Calculated properties

compound & symmetry & functional & remark & result \\
\hline
RbK₂H₂F & I4/mmm, tetragonal & r2SCAN & - & cell volume V 268.2 Å³; number of atoms in the cell 12; volume per atom 22.35 Å³ \\
orthorhombic Lu$_3$TaO$_7$ & C222$_1$ & HSE06 & - & unit cell volume (44 atoms) 565.1 Å³ \\
tetragonal Ta$_2$Ge & I4/mcm & r2SCAN & - & cell volume 200.8 Å³; number of atoms in the cell 12; volume per atom 16.73 Å³ \\
cubic NbFeAs & F$\bar{4}$3m & PBE & - & conventional cell volume 185.0 Å³; number of formula units Z 4 \\
rhombohedral Ba$_2$Au$_2$Zn$_{15}$ & R$\bar{3}$m & r2SCAN & - & volume of the unit cell (hexagonal axes, Z = 3) 1013 Å³; volume per atom 17.78 Å³ \\
tetragonal Pt$_2$AuAl$_2$ & P4/mbm & r2SCAN & - & cell volume 154.0 Å³; number of formula units Z 2 \\
cubic MnNi$_4$Au & F$\bar{4}$3m & r2SCAN & - & volume of the conventional unit cell 295.4 Å³; number of atoms in the cell 24 \\
orthorhombic CoNiGe$_2$ & Pmn2$_1$ & PBEsol & - & volume of the conventional unit cell 103.1 Å³; number of formula units Z 2 \\
orthorhombic LiDyO$_2$ & Pnma & r2SCAN+rVV10 & - & cell volume 196.3 Å³; number of formula units Z 4 \\
trigonal Hg$_3$Cd$_3$S$_5$Se & P3m1 & PET-OMAD-S (machine-learned potential) & - & conventional cell volume (12 atoms) 307.0 Å³ \\
FePt & Pm-3m & SevenNet-l3i5 (machine-learned potential) & not the ground state & cell volume (Z = 1) 28.77 Å³ \\
monoclinic Ta$_2$Ir$_7$B & Cm & PBE & - & unit cell volume (Z = 4) 570.4 Å³ \\
hexagonal PmBr$_3$ & P6$_3$/mmc & r2SCAN+rVV10 & - & unit cell volume (Z = 2) 309.4 Å³ \\
KSnP & P63mc & HSEsol & - & conventional cell volume (Z = 2) 172.0 Å³ \\
Hf2Be2Ga & P4/mbm & r2SCAN & - & cell volume V 148.6 Å³; number of atoms in the cell 10 \\
cubic Sc$_2$PtZn & Fm$\bar{3}$m & PET-OMAD-S (machine-learned potential) & - & unit cell volume (16 atoms) 278.9 Å³ \\